orthorhombic Ca3Ag6SnSi5 (Fmm2, no. 42) by HISS (remark: doubtful: it includes the strain energy of another functional's geometry) -> excess enthalpy over a mechanical mixture of I4/mmm CaAg2Si2 and I4/mmm CaAg2Sn2 16.05 meV/atom